Computed values

According to DFT (r2SCAN), PbMg2GeN4 in Pmn21, no. 31 has a total magnetic moment per formula unit of 0.00 μB.

At the DFT (r2SCAN) level, the strontium manganese tantalum oxide Sr3MnTaO7 in Aea2, no. 41 (remark: another spin order may be lower) shows a net magnetic moment of 3.95 μB per formula unit.